{"compound": "YMg9Zn2", "space_group": "I41/amd, tetragonal", "method": "r²SCAN", "volume per atom [Å^3/atom]": 21.8}
{"compound": "film of M'-type GdTaO4 (001) on monoclinic Lu2WO6 (100)", "method": "r2SCAN+rVV10", "work of separation per unit area [J/m^2]": 1.71, "shortest nearest-neighbor distance across the interface [Å]": 2.13, "interface dipole potential [eV]": 0.516}
{"compound": "SrTb2Fe2O7", "space_group": "P42/mnm", "method": "HSE", "remark": "4f moments left out", "maximum absolute site-projected moment within Fe spheres [μB]": 3.92}
{"compound": "K2NaPaTe4", "space_group": "P2/m, monoclinic", "method": "r2SCAN+rVV10", "first-neighbor distance r(Pa–Te) [Å]": 2.93, "first-neighbor distance r(Na–Te) [Å]": 3.18, "first-neighbor distance r(K–Te) [Å]": 3.40}
{"compound": "Ba2Mg2B2TeO10", "space_group": "Cmce", "method": "r²SCAN", "Ba root mean square displacement (1D RMSD) at 298 K [Å]": 0.082, "Mg root mean square displacement (1D RMSD) at 298 K [Å]": 0.082, "B root mean square displacement (1D RMSD) at 298 K [Å]": 0.073, "Te root mean square displacement (1D RMSD) at 298 K [Å]": 0.062, "O root mean square displacement (1D RMSD) at 298 K [Å]": 0.092}
{"compound": "KCu2F5", "space_group": "Imma, orthorhombic", "method": "r2SCAN+U", "occupation n_3p per K atom": 6.0, "occupied K 3p band centre relative to the VBM [eV]": -10.86, "occupation n_3d per Cu atom": 9.1, "occupied Cu 3d band centre relative to the VBM [eV]": -3.34, "occupation n_2p per F atom": 5.7, "occupied F 2p band centre relative to the VBM [eV]": -3.13}
{"compound": "(010) Cu2CdSiTeS3 surface", "space_group": "Cm, monoclinic", "method": "RPBE", "H adsorption energy (RPBE) [eV]": 0.70}
{"compound": "CaMgCuGa", "space_group": "C2/m, monoclinic", "method": "r²SCAN", "remark": "metallic, and in good metals electrons carry most of the heat", "K/G": 1.79, "longitudinal wave velocity [km s⁻¹]": 4.66, "v_t [km s⁻¹]": 2.63, "average acoustic velocity [km s⁻¹]": 2.93, "Debye temperature [K]": 317, "minimum lattice contribution to the thermal conductivity [W/m-K]": 0.73}
{"compound": "monoclinic ZrO2", "space_group": "P21/c, monoclinic", "system": "nearest-neighbor N_O–H_i pair", "method": "HSE", "remark": "N_O–H_i(+6) may not be converged; N_O–H_i(+5) may not be converged", "(6+/5+) level relative to the valence band maximum [eV]": 0.77, "(6+/5+) level's depth below the conduction band minimum [eV]": 4.43}
{"compound": "Ba2CuIrO6", "space_group": "I4/m", "method": "r2SCAN shifted to the HSE06 gap", "real part of the refractive index at 589 nm with the electric field perpendicular to c": 4.23, "refractive index n_c at 589 nm": 2.88}
{"compound": "Mn4NiC2As", "space_group": "P-6m2", "method": "PET-OMat-S (machine-learned potential)", "c44 [GPa]": 9.71, "isotropic Poisson ratio (VRH)": 0.407, "longitudinal sound velocity v_l (polycrystalline) [km s⁻¹]": 5.240, "transverse wave speed c_T in a polycrystalline solid [km s⁻¹]": 2.075, "Debye temperature Θ_D from the average sound velocity [K]": 315.3}
{"compound": "2H-CuAlO2", "method": "r²SCAN", "calculated E_g (direct) [eV]": 2.82}
{"compound": "a-Si0.54Li0.3Al0.16O1.47", "method": "r2SCAN+rVV10", "remark": "a learned potential made the glass", "high-frequency dielectric constant": 2.33, "static dielectric constant ε_0": 5.52}
{"compound": "FeCoNiIr", "space_group": "Pmmm, orthorhombic", "method": "r²SCAN", "Fe-site V_zz [×10²¹ V/m²]": 2.72, "EFG asymmetry (Fe)": 0.44, "Co-site V_zz [×10²¹ V/m²]": -1.42, "abs(C_Q) for Co [MHz]": 14.4, "highest pure quadrupole resonance frequency of cobalt [MHz]": 3.00}
{"compound": "BaMgIn11", "space_group": "C2/m", "method": "r²SCAN", "elastic tensor component C46 [GPa]": -0.6}
{"compound": "SrYAl3O7", "space_group": "Cmm2, orthorhombic", "method": "r2SCAN+U, at the ground state's structure", "estimated depth of the Ce³⁺ 5d level below the conduction band edge [eV]": 0.64}
{"compound": "BaSrCd2F8", "space_group": "I-4, tetragonal", "method": "r²SCAN", "effective hole mass parallel to the ab plane [mₑ]": 9.9, "effective hole mass along the crystallographic c axis [mₑ]": 16}
{"compound": "HfPt6Zn", "space_group": "P4/mmm, tetragonal", "method": "r²SCAN", "imaginary part of the interband dielectric function at 3 eV": 22, "imaginary part of the interband dielectric function at 5 eV": 10}
{"compound": "Ni2AlSi3", "space_group": "P-4m2", "method": "r²SCAN", "ρ [g/cm³]": 4.78, "formation energy with respect to competing phases [meV per atom]": -20, "atomization energy per atom [eV atom⁻¹]": 4.96, "DOS at E_F [per eV per atom]": 0.17}
{"compound": "(10-12) AlPO4 surface", "space_group": "P6222, hexagonal", "system": "outermost layer O, subsurface O, from the bulk band edges", "method": "HSE", "conduction band minimum below the vacuum level [eV]": 2.80}
{"compound": "Nb2Ru5B2Sb", "space_group": "P4/mbm, tetragonal", "method": "r²SCAN", "bare intraband plasma frequency ħω_p [eV]": 2.71, "minimum unscreened plasma energy over polarizations [eV]": 1.17, "energy of the lowest plasmon mode [eV]": 23.94, "percentage of solar radiation absorbed by an opaque slab [%]": 45, "fraction of daylight transmitted by a 10-nm-thick film [%]": 14, "hyperbolic spectral bandwidth Δ(ħω) [eV]": 0.32}
{"compound": "Y2Rh3In", "space_group": "P-3m1, trigonal", "method": "r²SCAN", "bulk elastic modulus [GPa]": 131}
{"compound": "Pb2PdCl6", "space_group": "P21/c, monoclinic", "method": "r2SCAN+SOC", "remark": "The undoped crystal's own electrons and holes change the coefficient by 10 μV/K or more up to 10¹⁸ per cm³ at 900 K, and the second set's often at heavier doping and lower temperature too. Those values hang on the gap, and on giving electrons and holes the same relaxation time. r2SCAN usually makes a gap too narrow. HSE06 gives these bands a gap of 2.83 eV", "electrical conductivity per relaxation time σ/τ of the undoped material in its most conductive direction at 900 K [×10¹⁸ per Ω m s]": 0.0011, "electrical conductivity divided by relaxation time (undoped, second-best conducting axis, 900 K) [×10¹⁸ per Ω m s]": 0.00064, "lowest principal conductivity over scattering time at 900 K without doping [×10¹⁸ per Ω m s]": 6.5e-05}
{"compound": "Hf2ZrPd3", "space_group": "Cmmm, orthorhombic", "method": "r²SCAN", "average Hf Bader charge [e]": 1.62, "average Zr Bader charge [e]": 1.43, "average Pd Bader charge [e]": -1.56}
{"compound": "La4CoSn", "space_group": "C2/m, monoclinic", "method": "r²SCAN", "site-resolved magnetic moment (Co) [μB]": 0.03}
{"compound": "orthorhombic YGe3 (001)/B1 MgO (100) stack", "method": "r2SCAN+rVV10 with HSE06 band edges", "remark": "this method failed a lab check: a barrier's change between two metals on one substrate", "n-type SBH [eV]": 3.33, "p-type SBH [eV]": 3.37}
{"compound": "CuFe2Cl8", "space_group": "C2/m", "method": "r2SCAN+U+rVV10", "electron effective mass m* [mₑ]": 24.00}
{"compound": "Hf4AgIn3", "space_group": "I4/mmm, tetragonal", "method": "r²SCAN", "G-modulus [GPa]": 49.7, "E [GPa]": 130, "Poisson's ratio": 0.30, "ρ [g/cm³]": 11.6, "B [GPa]": 110, "universal elastic anisotropy (A_U)": 0.75}
{"compound": "TaNbAs4", "space_group": "Cm", "system": "+3% uniaxial strain along [001], other dimensions held", "method": "GAM", "frequency of the lowest Γ-point optical mode (negative values denote imaginary frequencies) [1/cm]": 108.1}
{"compound": "film of cubic LaCd (100) on zircon-type NbBO4 (110)", "method": "r2SCAN+rVV10", "shortest nearest-neighbor distance across the interface [Å]": 2.22, "interface dipole potential [eV]": -2.63}
{"compound": "MgCoP4O12", "space_group": "C2/c, monoclinic", "system": "300 K", "method": "r2SCAN+U", "median group speed of heat-conducting phonon modes [km s⁻¹]": 3.1}
{"compound": "GaAlAsP", "space_group": "R3m, rhombohedral", "system": "mobile holes (h⁺)", "method": "HSE06+SOC", "Seebeck coefficient (1e+18 cm⁻³ doping, 300 K) [μV/K]": 455, "Seebeck coefficient (1e+19 cm⁻³ doping, 300 K) [μV/K]": 271, "Seebeck coefficient (1e+20 cm⁻³ doping, 300 K) [μV/K]": 130, "Seebeck coefficient (1e+21 cm⁻³ doping, 300 K) [μV/K]": 49}